Q: What does r²SCAN give for the (102) surface of LiHSeO3 in P212121 (ending in LiHO2 over O)?
A: The outer atoms move out from slab middle (H) is -0.67 Å, the outer atoms move out from slab middle (O) is -0.10 Å and the outer atoms move out from slab middle (Li) is -0.36 Å.

Q: What does r²SCAN+rVV10 give for a (010)-oriented C4H3KN2O4 surface in No. 15 (O-terminated, with C beneath)?
A: The outer atoms move out from slab middle (O) is -0.45 Å.